Calculated properties

Crystal; Space group; Case; observed; Method; Remark; Result
Be2Ge2SbP3; C2; -; -; r2SCAN+rVV10; -; computed band gap 0.60 eV
Ba3SiI2; Fddd; -; -; r2SCAN+rVV10 shifted to the HSE06 gap; -; "refractive index at long wavelengths 2.95; electronic permittivity 8.68; refractive index at 589 nm 2.46; birefringence at long wavelengths 0.075; birefringence at 589 nm 0.274; onset of direct absorption at 1 per μm 0.71 eV"
Sr6N3BrF2; P-3m1; -; -; DFT (r2SCAN); -; "mean Bader charge (Sr) 1.44 e; mean Bader charge (N) -2.00 e; mean Bader charge (Br) -0.84 e; mean Bader charge (F) -0.91 e"
AlLa5Si2O13; Pm; -; -; DFT (r2SCAN); -; "electron mass (at 20° from a) 20 m_e; electron mass (along b) 26 m_e; electron mass (at 20° from the normal to the ab plane) 27 m_e"
Al2Au4Cu3; C2/m; -; -; DFT (r2SCAN); -; "mean Bader basin volume (Cu) 12.0 Å³; mean Bader basin volume (Au) 20.8 Å³; mean Bader basin volume (Al) 6.8 Å³"
Co3Mn2Ge; Cmmm; -; -; DFT (r2SCAN); -; "log moment slope with log volume 0.74; hydrostatic bulk modulus 178 GPa"
P-3m1 SrZn2As2(0001) covered by I41/amd WB(001); -; -; -; r2SCAN+rVV10; this method failed a lab check: work of separation; work of separation 1.39 J/m²
In3AsSe3; Pm; -; -; r2SCAN+rVV10; -; energy of formation -0.57 eV per atom
θ-TaN; P-6m2; boron replacing nitrogen, 1 in 18; -; DFT (r2SCAN); -; density of states within about 0.4 eV of the Fermi level 0.271 states/eV per atom
substitutional Zn on Ge or Si sites at the Ge/Si(001) interface; -; 1.69×10¹⁴ per cm²; -; hybrid DFT (HSE06); -; "segregation energy (from the interior of Si) -0.92 eV; segregation energy (from the interior of Ge) 0.11 eV; partition energy (inside Ge less inside Si) -1.04 eV"
GaAlIn2N3As; Cm; -; -; PET-MAD-S 1.6 (machine-learned potential); -; lowest optical phonon at the zone centre (negative if imaginary) 66.29 cm⁻¹
Au5PtMnFe; Pmm2; -; -; PBEsol+DMFT; -; "largest lasting moment of a d shell in the paramagnet 4.040 μB; largest instantaneous moment of a d shell 4.120 μB"
4H-ZnS; -; lead replacing zinc (site 1 of 2), 1 in 16; undoped ZnS (4H, P63mc): band gap 3.85 eV; mBEEF; -; "computed widest gap near the Fermi level 1.783 eV; computed gap between filled and empty levels 1.783 eV"
I-4 Cu2ZnSnS4(001) covered by Fm-3m SrO(100), coincidence cell 2; -; -; -; r2SCAN+rVV10; -; "work of separation 1.17 J/m²; shortest distance across 1.91 Å"
V2LuO6; P-1; (100) surface plane, terminated by O over O and V, from the bulk band edges; -; hybrid DFT (HSE06); -; surface electron affinity 5.06 eV
LuTmCs2O4; P-3m1; -; -; DFT (r2SCAN); -; "electron mass (in the ab plane) 0.38 m_e; electron mass (along c) 0.82 m_e"
wurtzite LaN; -; -; -; DFT (r2SCAN); -; "electron density of states mass 0.44 m_e; effective density of conduction states at 300 K 7.3e+18 per cm³; distance to the next conduction band 1.45 eV; hole mass 1.5 m_e; hole density of states mass 2.7 m_e; effective density of valence states at 300 K 1.1e+20 per cm³"
Zn2CaN2; P-3m1; at 300 K; -; DFT (r2SCAN); -; "lattice thermal conductivity within one 100 nm grain (a) 6.3 W/(m K); lattice thermal conductivity within one 100 nm grain (b) 6.3 W/(m K); lattice thermal conductivity within one 100 nm grain (c) 5.4 W/(m K)"
Al2Rh2La; I4/mmm; -; -; DFT (r2SCAN); -; "electrons per atom (filled shells, La 5d) 2.0; band centre from the Fermi level (filled shells, La 5d) -2.59 eV; electrons per atom (filled shells, La 4f) 0.2; band centre from the Fermi level (filled shells, La 4f) -2.06 eV; electrons per atom (filled shells, Rh 4d) 8.5; band centre from the Fermi level (filled shells, Rh 4d) -2.69 eV"
Cs2CuICl6; I4/mmm; -; -; r2SCAN+rVV10; -; "mean Bader basin volume (Cs) 40.4 Å³; mean Bader basin volume (Cu) 10.3 Å³; mean Bader basin volume (I) 31.5 Å³; mean Bader basin volume (Cl) 31.0 Å³"
C16H19BrN2O2; P21; -; -; r2SCAN+rVV10; -; "mean Bader charge (C) 0.22 e; mean Bader charge (H) 0.05 e; mean Bader charge (O) -1.25 e; mean Bader charge (N) -0.91 e; mean Bader charge (Br) -0.08 e"
monolayer SnSe on TaSe2; -; -; -; r2SCAN+rVV10; -; "unrelaxed work of separation 0.417 J/m²; spacing 3.10 Å; work function of the contact 5.59 eV; change of vacuum level on adding the sheet -0.710 eV"
Ga5AgCu3; I-4m2; -; -; PET-OMAD-S (machine-learned potential); -; "elastic constant C44 24.90 GPa; Poisson's ratio (Hill average) 0.385; longitudinal speed of sound in a polycrystal 3.948 km/s; transverse speed of sound in a polycrystal 1.708 km/s; elastic Debye temperature 227.9 K"
HfZr2Ir2In3; Amm2; -; -; DFT (r2SCAN); -; volume 20.0 Å³ per atom